Computed values

PBEsol run on Tl4AsF (space group R-3m, rhombohedral) finished: volume of the conventional unit cell (hexagonal axes, Z = 3) = 458.7 Å³, volume per atom = 25.48 Å³